{"formula": "trigonal Sr₃SSe₂", "sg": "P-3m1", "xc": "GGA-PBEsol", "highest zone-centre vibration of the computed cell [cm⁻¹]": 230.9}
{"formula": "monoclinic Sb₂S₂Te", "sg": "C2/m", "xc": "vdW-DF2", "highest zone-centre vibration of the computed cell [cm⁻¹]": 224.1}
{"formula": "monoclinic Cd₂Zn₂STe₂Se", "sg": "Pm", "xc": "DFT-LDA", "highest zone-centre vibration of the computed cell [cm⁻¹]": 287.4}
{"formula": "cubic SrSc₂O₄", "sg": "Fd-3m", "xc": "r²SCAN", "highest zone-centre vibration of the computed cell [cm⁻¹]": 639.5}
{"formula": "trigonal Ba₂SrTiSn₂O₉", "sg": "P-3m1", "xc": "r²SCAN", "highest zone-centre vibration of the computed cell [cm⁻¹]": 781.5}
{"formula": "AlGa3N4", "sg": "Amm2", "xc": "DFT-LDA", "highest zone-centre vibration of the computed cell [cm⁻¹]": 766.1, "energy of mixing from GaN and AlN in the P42/mnm structure [meV/atom]": 4.739}
{"formula": "tetragonal CsRbCuAuCl₆", "sg": "I-4m2", "xc": "MACE-MPA-0 (machine-learned potential)", "highest zone-centre vibration of the computed cell [cm⁻¹]": 375.1}
{"formula": "monoclinic AgCoS₂", "sg": "C2/m", "xc": "HSE", "highest zone-centre vibration of the computed cell [cm⁻¹]": 439.7}
{"formula": "monoclinic Si₂SO₃", "sg": "C2", "xc": "GGA-PBEsol", "highest zone-centre vibration of the computed cell [cm⁻¹]": 1041, "energy of mixing from SiS2 and SiO2 in the I-42d structure [meV/atom]": 61.78}
{"formula": "cubic Si₃P₄", "sg": "Fd-3m", "xc": "GGA-PBEsol", "highest zone-centre vibration of the computed cell [cm⁻¹]": 447.8}
{"formula": "triclinic H₂InI₃Br₂", "sg": "P1", "xc": "r²SCAN+D3(BJ)", "highest zone-centre vibration of the computed cell [cm⁻¹]": 2086, "energy of mixing from H2InI5 and H2InBr5 in the P1 structure [meV/atom]": 7.996}
{"formula": "BaEuRu2Ir2Ge4", "sg": "C222", "xc": "MACE-MPA-0 (machine-learned potential)", "highest zone-centre vibration of the computed cell [cm⁻¹]": 240.1, "energy of mixing from BaRuIrGe2 and EuRuIrGe2 in the I-4m2 structure [meV/atom]": 23.29}
{"formula": "zinc-blende InBi", "xc": "GGA-PBEsol", "highest zone-centre vibration of the computed cell [cm⁻¹]": 140.3}
{"formula": "Sr2PtO4", "sg": "Cmmm", "xc": "r²SCAN", "highest zone-centre vibration of the computed cell [cm⁻¹]": 531.1}
{"formula": "cubic Mg₄TeSe₃", "sg": "Pm-3m", "xc": "GGA-PBEsol", "highest zone-centre vibration of the computed cell [cm⁻¹]": 274.6, "energy of mixing from MgSe and MgTe in the Fm-3m structure [meV/atom]": 42.73}
{"formula": "monoclinic Al₄Sb₃As", "sg": "P2₁", "xc": "GGA-PBEsol", "remark": "doubtful: differences from other cells or methods may come from unequal k-meshes, smearings or other settings", "highest zone-centre vibration of the computed cell [cm⁻¹]": 321.6}
{"formula": "monoclinic YScAl₂Ge₂", "sg": "Pm", "xc": "PET-MAD-S 1.6 (machine-learned potential)", "highest zone-centre vibration of the computed cell [cm⁻¹]": 336.9, "energy of mixing from ScAlGe and YAlGe in the Cmcm structure [meV/atom]": 16.16}
{"formula": "orthorhombic HfTe", "sg": "Pnma", "xc": "SevenNet-l3i5 (machine-learned potential)", "highest zone-centre vibration of the computed cell [cm⁻¹]": 178.7}
{"formula": "corundum-type Ti₂O₃", "xc": "PET-OMat-S (machine-learned potential)", "highest zone-centre vibration of the computed cell [cm⁻¹]": 490.4}
{"formula": "tetragonal LaSi₂Sb", "sg": "P4/mmm", "xc": "r²SCAN", "highest zone-centre vibration of the computed cell [cm⁻¹]": 219.7}
{"formula": "orthorhombic AlSbO₄", "sg": "Cmmm", "xc": "SOGGA11", "highest zone-centre vibration of the computed cell [cm⁻¹]": 780.7}
{"formula": "tetragonal NiPtAl₄", "sg": "P4/mmm", "xc": "HISS", "remark": "doubtful", "highest zone-centre vibration of the computed cell [cm⁻¹]": 360.6}
{"formula": "cubic MnGa₄", "sg": "Im-3m", "case": "+2% biaxial strain in (001), no Poisson relaxation", "xc": "PET-OMat-S (machine-learned potential)", "highest zone-centre vibration of the computed cell [cm⁻¹]": 288.3, "energy relative to the unstrained cell [meV/atom]": 8.580, "mean in-plane stress, positive in tension [GPa]": 3.588}